DFT results

In2Ga2Al3As7 (space group R3m), on the lattice of In2Ga2Al3P7 by DFT-PBEsol => calculated bandgap energy 0.57 eV